Simulation summary

alpha-aluminum(III) oxide [R-3c], hafnium incorporated on the aluminum sublattice adjacent to carbon incorporated on the aluminum sublattice by hybrid DFT (HSE06) (remark: C_Al–Hf_Al(-3) has rearranged away from the named sites; the host may rearrange around C_Al–Hf_Al(-3)) → M_tot (q = -3) 1 Bohr magnetons
C [Fd-3m], Mg on C's site next to N on C's site by hybrid DFT (HSE06) → M_tot (q = +1) 2 Bohr magnetons, M_tot (q = 0) 1 Bohr magnetons, M_tot (q = -1) 0 Bohr magnetons
ordered Hf0.5Zr0.5O2 [Pc], lanthanum incorporated on the hafnium sublattice adjacent to aluminum incorporated on the zirconium sublattice, ordered alloy by hybrid DFT (HSE06) (remark: the host may rearrange around Al_Zr–La_Hf(+2)) → M_tot (q = +2) 2 Bohr magnetons
bixbyite diindium trioxide [Ia-3], zinc incorporated on the indium sublattice adjacent to zinc incorporated on the indium sublattice by hybrid DFT (HSE06) (remark: the host may rearrange around Zn_In–Zn_In(+2)) → M_tot (q = +2) 2 Bohr magnetons
indium gallium zinc oxide [P2/m], tungsten incorporated on the indium sublattice adjacent to fluorine incorporated on the oxygen sublattice, ordered alloy by hybrid DFT (HSE06) (remark: F_O–W_In(+4) may not be converged) → M_tot (q = +4) 0 Bohr magnetons
wurtzite gallium mononitride [P63mc], magnesium incorporated on the gallium sublattice adjacent to aluminum incorporated on the gallium sublattice by hybrid DFT (HSE06) → M_tot (q = 0) 1 Bohr magnetons, M_tot (q = -1) 0 Bohr magnetons
β-Ga2O3 [C2/m], C on O's site next to Ca on Ga's site by hybrid DFT (HSE06) → M_tot (q = 0) 1 Bohr magnetons, M_tot (q = -2) 1 Bohr magnetons
monoclinic ZrO2 [P21/c], Hf on Zr's site next to interstitial H by hybrid DFT (HSE06) → M_tot (q = +1) 0 Bohr magnetons, M_tot (q = -1) 0 Bohr magnetons
3C-carborundum, oxygen incorporated on the carbon sublattice adjacent to boron incorporated on the carbon sublattice by hybrid DFT (HSE06) → M_tot (q = +1) 0 Bohr magnetons
beta-Si3N4 [P63/m], Mg on Si's site next to O on N's site by hybrid DFT (HSE06) (remark: the host may rearrange around Mg_Si–O_N(-3)) → M_tot (q = -3) 0 Bohr magnetons
α-quartz germanium(IV) oxide, sulfur incorporated on the oxygen sublattice by hybrid DFT (HSE06) (remark: the host may rearrange around S_O(+2)) → M_tot (q = +2) 0 Bohr magnetons
zinc blende indium monophosphide [F-43m], indium vacancy defect by hybrid DFT (HSE06) (remark: v_In can rearrange into a lower defect) → M_tot (q = -2) 1 Bohr magnetons, M_tot (q = -3) 0 Bohr magnetons